1. rhombohedral CaMg2Pd2Sn2 (No. 166): r2SCAN width of the hyperbolic frequency range 0.00 eV, mean imaginary dielectric constant ε₂ due to interband transitions at wavelengths of 800 to 2500 nm 32
2. monoclinic InPd2Si (No. 14): r2SCAN width of the hyperbolic frequency range 0.00 eV, mean imaginary dielectric constant ε₂ due to interband transitions at wavelengths of 800 to 2500 nm 36
3. orthorhombic CuP4Si3 (No. 42): r2SCAN width of the hyperbolic frequency range 0.92 eV, mean imaginary dielectric constant ε₂ due to interband transitions at wavelengths of 800 to 2500 nm 5.3
4. Sc4MgZnAl2 (R-3m): r2SCAN width of the hyperbolic frequency range 0.00 eV, mean imaginary dielectric constant ε₂ due to interband transitions at wavelengths of 800 to 2500 nm 23
5. rhombohedral CHfNNb (No. 160): r2SCAN width of the hyperbolic frequency range 0.43 eV, mean imaginary dielectric constant ε₂ due to interband transitions at wavelengths of 800 to 2500 nm 16
6. tetragonal Ni4RhSi3Y2 (No. 115): r2SCAN width of the hyperbolic frequency range 0.00 eV, mean imaginary dielectric constant ε₂ due to interband transitions at wavelengths of 800 to 2500 nm 33
7. MgMnNi2C (P4/mmm): r2SCAN width of the hyperbolic frequency range 0.00 eV, mean imaginary dielectric constant ε₂ due to interband transitions at wavelengths of 800 to 2500 nm 25
8. tetragonal Rh3RuZr4 (No. 139): r2SCAN width of the hyperbolic frequency range 0.00 eV, mean imaginary dielectric constant ε₂ due to interband transitions at wavelengths of 800 to 2500 nm 29
9. hexagonal B2In3Rh6Sn2 (No. 189): r2SCAN width of the hyperbolic frequency range 0.00 eV, mean imaginary dielectric constant ε₂ due to interband transitions at wavelengths of 800 to 2500 nm 38
10. orthorhombic Al2Ga3Mg (No. 65): r2SCAN width of the hyperbolic frequency range 0.00 eV, mean imaginary dielectric constant ε₂ due to interband transitions at wavelengths of 800 to 2500 nm 67
11. monoclinic AgAl4La (No. 12): r2SCAN width of the hyperbolic frequency range 0.00 eV, mean imaginary dielectric constant ε₂ due to interband transitions at wavelengths of 800 to 2500 nm 55
12. tetragonal Ca2CuPd4Sb3 (No. 115): r2SCAN width of the hyperbolic frequency range 0.00 eV, mean imaginary dielectric constant ε₂ due to interband transitions at wavelengths of 800 to 2500 nm 28
13. Ba2RhZn6 (P-3m1): r2SCAN width of the hyperbolic frequency range 0.00 eV, mean imaginary dielectric constant ε₂ due to interband transitions at wavelengths of 800 to 2500 nm 30
14. TbCo4B (P6/mmm): r2SCAN width of the hyperbolic frequency range 0.00 eV, mean imaginary dielectric constant ε₂ due to interband transitions at wavelengths of 800 to 2500 nm 48
15. orthorhombic AgCaGaSr (No. 38): r2SCAN width of the hyperbolic frequency range 0.00 eV, mean imaginary dielectric constant ε₂ due to interband transitions at wavelengths of 800 to 2500 nm 27
16. La8Ga2Ge (C2/m): r2SCAN width of the hyperbolic frequency range 0.00 eV, mean imaginary dielectric constant ε₂ due to interband transitions at wavelengths of 800 to 2500 nm 49